DFT results

At the r2SCAN+rVV10 with HSE06 band edges level, a Cl-for-O substitution in C7H14N2O4 [#2] (site 2i at 0.37 0.53 0.31) shows a ZPL position for hole capture by a center of charge 0 of 3.43 eV, a Franck–Condon relaxation energy on hole trapping by the 0 charge state of 1.81 eV, a mean phonon energy ħω for hole capture at q = 0 of 129 meV, a crossing-point barrier for nonradiative multiphonon hole capture by the center in charge state 0 of 0.37 eV, a PL peak position for radiative hole capture by the 0 charge state of 1.63 eV and an emission FWHM at 300 K for hole capture in charge state 0 of 1.14 eV.
At the r2SCAN+rVV10 with HSE06 band edges level, interstitial H in K2Te [Fm-3m] shows a ZPL position for hole capture by a center of charge -1 of 1.54 eV, a Franck–Condon relaxation energy on hole trapping by the -1 charge state of 0.87 eV, a PL peak position for radiative hole capture by the -1 charge state of 0.67 eV and an emission FWHM at 300 K for hole capture in charge state -1 of 0.50 eV.